DFT results

Compound & Symmetry & System & Functional & r2SCAN work of adhesion to Cu(001) [J m-2] & Adhesion-to-cohesion ratio for contact with copper (001) at the r²SCAN level \\
\hline
orthorhombic B2TaW3 & Fmm2, no. 42 & partner: Cu(001) & r²SCAN & 4.05 & 1.16 \\